Simulation summary

At the r2SCAN+U level, the (110) surface of MnV2O6 (space group C2/c) (ending in O (out of VO) over V (out of VO) and 2 O, from the bulk band edges) shows a surface ionization energy of 7.6 eV.
At the DFT-r2SCAN level, the (10-14) surface of MgPdO3 (space group R3c) (terminated by a half-occupied layer of O over O and Mg, from the bulk band edges) shows a surface ionization energy of 7.0 eV.
At the r2SCAN+rVV10 level, the (100) surface of chromium(VI) oxide (space group Pnma) (no spin) shows a surface ionization energy of 9.1 eV.
According to HISS, an atomically thin sheet of ordered Hf0.5Zr0.5STe has an ionization energy of 5.6 eV.